DFT results

r2SCAN predicts that InCu2Tm2 in No. 127 (remark: metallic, and in good metals electrons carry most of the heat) has an electronic thermal conductivity by Wiedemann Franz at 300 K of 19 W/(m K), a bulk over shear modulus of 2.12, a longitudinal sound speed of 3.76 km/s, a transverse sound speed of 2.02 km/s, a mean sound speed of 2.26 km/s, a Debye temperature of 248 K and a minimum lattice thermal conductivity of 0.59 W/(m K).
SevenNet-l3i5 (machine-learned potential) gives WMn2 in No. 12 a volume of 12.6 Å³ per atom.
r2SCAN+U gives V2ZrCeO6 in No. 146 a mean Bader basin volume (Ce) of 17.3 Å³, a mean Bader basin volume (Zr) of 10.7 Å³, a mean Bader basin volume (V) of 8.8 Å³ and a mean Bader basin volume (O) of 12.7 Å³.
r2SCAN predicts that Pd3ZnAl2 in P4/mmm has a field gradient Vzz (Zn) of -0.61 ×10²¹ V/m², a field gradient's asymmetry (Zn) of 0.00, a quadrupole coupling size (Zn) of 1.81 MHz, a highest NQR line (Zn) of 0.543 MHz, a field gradient Vzz (Al) of 0.05 ×10²¹ V/m² and a field gradient's asymmetry (Al) of 0.00.
HSE06 + spin-orbit coupling gives hole-type charge carriers in Ag2BaSiTe3S in No. 8 a Seebeck coefficient at 600 K (doping 1e+18 per cm³) of 476 μV/K, a Seebeck coefficient at 600 K (doping 1e+19 per cm³) of 281 μV/K, a Seebeck coefficient at 600 K (doping 1e+20 per cm³) of 117 μV/K and a Seebeck coefficient at 600 K (doping 1e+21 per cm³) of 65 μV/K.
r2SCAN+rVV10 predicts that SnAg2Te2Se in No. 36 has a mean Bader basin volume (Ag) of 24.9 Å³, a mean Bader basin volume (Sn) of 24.8 Å³, a mean Bader basin volume (Te) of 39.4 Å³ and a mean Bader basin volume (Se) of 32.4 Å³.
r2SCAN+rVV10 gives K2CsBP2 in No. 15 an electron density of states mass of 0.56 m_e, an effective density of conduction states at 300 K of 1.1e+19 per cm³, a distance to the next conduction band of 0.75 eV, a hole mass of 1.4 m_e, a hole density of states mass of 1.8 m_e and an effective density of valence states at 300 K of 5.9e+19 per cm³.
HSE06 + spin-orbit coupling gives kesterite AZTS a undoped conductivity over relaxation time (900 K) of 0.00021 ×10¹⁸ per Ω m s.